Calculated properties

Compound & Symmetry & Theory & Energy above the convex hull [meV per atom] & Cohesion energy [eV atom⁻¹] & D(E$_F$) [per eV per atom] & Bare electronic specific heat coefficient γ [mJ/(mol K²)] & Mass density [g/cm³] & Spin-orbit-corrected formation energy per atom [eV atom⁻¹] \\
\hline
WPd$_4$Cu & Pmmm & DFT-r2SCAN & 43 & 4.77 & 0.52 & 7.32 & 12.91 & -0.051 \\